First-principles data

potassium lithium sulfide (KLiS) in P4/nmm, no. 129 / r2SCAN / principal component of the electric field gradient at the potassium site: 0.54 ×10²¹ V/m² / asymmetry parameter η of the K EFG tensor: 0.00 / K quadrupolar coupling magnitude: 0.783 MHz / highest nuclear quadrupole resonance frequency of potassium: 0.392 MHz / principal component of the electric field gradient at the lithium site: 0.073 ×10²¹ V/m² / asymmetry parameter η of the Li EFG tensor: 0.00
NaAgCdSiTe₄ in I4̄, no. 82 / HISS / volume per atom: 33.0 Å³/atom
Y₃Cu intermetallic in Pnma, no. 62 / r2SCAN / net magnetization: 0.067 T / spin polarization ratio at the Fermi level: 5 %
LaY₂Rh₃ intermetallic in P3̄m1, no. 164 / r2SCAN / mean imaginary part of the interband dielectric function from 800 to 2500 nm: 34
calcium gold silicide (CaAu₃Si) in P4/nmm, no. 129 / r2SCAN / bulk modulus: 94 GPa
MnVO4 in Imma / r²SCAN+U / mean Mn on-site force constant: 312 N/m / mean V on-site force constant: 541 N/m / mean O on-site force constant: 241 N/m
LaB3O6 in C2/c / r²SCAN+rVV10 / bulk modulus: 134 GPa
RhLiZnGa in Pm, 1 + 1 superlattice / r2SCAN / volume per atom: 13.7 Å³/atom
YAuZn2Al in Imm2 / r2SCAN / mean Bader effective charge Q_B of Y: 1.78 e / mean Bader effective charge Q_B of Au: -2.01 e / mean Bader effective charge Q_B of Zn: -0.53 e / mean Bader effective charge Q_B of Al: 1.28 e
Ag₂InGaSe₂Te₂ in C2, no. 5, (100) surface plane, 12.5 Å thin film / HSE06 / average nearest-neighbour interatomic distance: 2.543 angstrom / separation of the film's two opposite outermost atomic planes: 13.52 angstrom / minimum nearest-neighbour distance: 2.413 angstrom
In₄N₂AsSb in P4̄m2, no. 115, [100] axis strained by +1.5%, remaining dimensions unchanged / PET-OMat-S (machine-learned potential) / E_strained − E_unstrained: 1.566 meV per atom / uniaxial stress (tension positive): 1.373 GPa
chromium fluoride (CrF₄) in C2/c, no. 15, (310) surface plane, F termination above half a layer of F, F, half a layer of F, F, F, Cr₂F, 2 F, half a layer of F, F, 2 Cr, 3 F, half a layer of F and F / r²SCAN+U+rVV10 / calculated forbidden gap width at the crystal surface: 1.32 eV